First-principles data

When the (010) surface plane of YIn₇Se₂₀ in #8 is calculated with r2SCAN+rVV10, the surface energy is 0.5 J/m2.

We ran r2SCAN on BaAg2PbF8 in I-4 and found that its field gradient Vzz (Ba) is -1.52 ×10²¹ V/m², its field gradient's asymmetry (Ba) is 0.00, its quadrupole coupling size (Ba) is 8.67 MHz, its highest NQR line (Ba) is 4.33 MHz, its field gradient Vzz (Pb) is -6.11 ×10²¹ V/m² and its field gradient's asymmetry (Pb) is 0.00.

We ran r2SCAN+rVV10 on KBaAsS4 in P21/m and found that its energy above hull is 0.0 meV/atom, its cohesive energy is 3.88 eV/atom and its density is 3.20 g/cm³.

When Sc₂HfTe₄ in #65 (+2% biaxial strain in the (001) plane) is calculated with PBEsol, the calculated band gap is 0.0 eV.

When NiAuCu2 in R3m is calculated with r2SCAN, the lowest optical phonon at the zone centre (negative if imaginary) is 60.79 cm⁻¹.

When Dy2(CO3)3 in I213 is calculated with r2SCAN shifted to the HSE06 gap (remark: 4f levels left out), the refractive index at long wavelengths is 1.63, the electronic permittivity is 2.66, the refractive index at 589 nm is 1.65, the Abbe number is 61, the onset of direct absorption at 1 per μm is 7.86 eV and the calculated onset above band gap is 0.09 eV.

We ran r2SCAN+D4 on ZrNbTe₄ in #12 (remark: the magnetic order is undecided) and found that its net moment is 0.1 μB/atom.

When ordered Ba₀.₂₅Ca₀.₇₅Se in #194 is calculated with r2SCAN+rVV10, the energy above hull is 37 meV/atom, the cohesive energy is 4.77 eV/atom and the density is 4.25 g/cm³.

We ran r2SCAN on ScAlTeO₆ in #102 and found that its density is 5.10 g/cm³, its energy above competing phases is 48 meV/atom and its cohesive energy is 5.48 eV/atom.

We ran r2SCAN on ScIn(BO₃)₂ in #148 and found that its electron mass (in the ab plane) is 0.68 m_e and its electron mass (along c) is 0.97 m_e.

We ran r2SCAN+rVV10 on Sr₃SnN in #221 and found that its electrons per atom (filled shells, Sn 5s) is 1.7, its band centre from the Fermi level (filled shells, Sn 5s) is -6.19 eV, its electrons per atom (filled shells, Sn 5p) is 4.0, its band centre from the Fermi level (filled shells, Sn 5p) is -0.62 eV, its electrons per atom (filled shells, N 2p) is 4.8 and its band centre from the Fermi level (filled shells, N 2p) is -0.88 eV.

When La₂MgPdO₆ in #14 (at 600 K) is calculated with r2SCAN, the frequency below which heat is carried (50%) is 53 cm-1 and the frequency below which heat is carried (90%) is 193 cm-1.